We ran r2SCAN on NaLiSeO4 [I-4] and found that its hole eff. mass (ab plane) is 18 mₑ and its m*_h,∥c is 15 mₑ.
When C10H6O6 [C2/c] is calculated with r²SCAN+rVV10, the m_h at 15° to [001] is 1.9 mₑ, the effective hole mass along a direction tilted 15° from the normal to the b–c plane is 9.8 mₑ and the hole effective mass along the b axis is 36 mₑ.